First-principles data

compound & symmetry & method & perceptual lightness L* & a* coordinate in CIELAB color space & CIELAB b* & chroma in the CIE L*a*b* colour space \\
\hline
TiCuGe$_2$ & P4/nmm & r²SCAN & 80 & -2 & 4 & 5 \\
Y$_4$PtS$_3$ & Cmmm & r²SCAN & 63 & 2 & 7 & 8 \\